Simulation summary

crystal, space group, functional, result
Cu2CdGeTeSe3, Cm, r2SCAN+rVV10, cell volume (16 atoms) 385.0 Å³
CsK2CdF5, Immm, DFT (r2SCAN), cell volume 350.1 Å³; number of formula units Z 2
NaLiTaNbO6, R3, MACE-MPA-0 (machine-learned potential), cell volume (hexagonal axes) 354.9 Å³; number of formula units Z 3
ScHfGe4, Amm2, DFT (PBEsol), cell volume (12 atoms) 210.4 Å³; volume per atom 17.53 Å³
LiAgV2O4F4, P2/c, r2SCAN+rVV10, cell volume 268.1 Å³; number of atoms in the cell 24
Ga4NP2As, P3m1, GFN1-xTB (tight binding), cell volume (Z = 2) 328.8 Å³
Sc7W3O20, P2_12_12, r2SCAN+U, cell volume (60 atoms) 699.0 Å³
NaLi3Sn2O6, P1, DFT (r2SCAN), cell volume 149.8 Å³; number of atoms in the cell 12
Sr4Pt2Au, R-3m, DFT (PBEsol), "cell volume (hexagonal axes, Z = 3) 588.9 Å³; volume per atom 28.04 Å³"
ScTaS4, P2/m, DFT (LDA), cell volume 115.2 Å³; number of atoms in the cell 6
Ba2IrPt2B2, C2/m, DFT (r2SCAN), cell volume (14 atoms) 257.2 Å³
chalcopyrite CdGeAs2, I-42d, DFT (PBEsol), cell volume (Z = 4) 399.8 Å³; volume per atom 24.99 Å³